First-principles data

GGA-PBE gives orthorhombic O3SiZn [Ibam] a volume of the unit cell of 575.7 Å³, a number of formula units Z of 8 and a volume per atom of 14.39 Å³.

GGA-PBE predicts that fluorite-type CoSi2 [Fm-3m] has a unit-cell volume of 153.8 Å³ and a number of formula units Z of 4.

rev-vdW-DF2 gives monoclinic AlC2LiN4 [C2/m] a unit cell volume of 157.1 Å³, a number of atoms in the cell of 16 and a volume per atom of 9.820 Å³.

r²SCAN predicts that rhombohedral Ca2Pd7Pt2Sr [R-3m] has a unit cell volume (hexagonal axes, 36 atoms) of 671.4 Å³.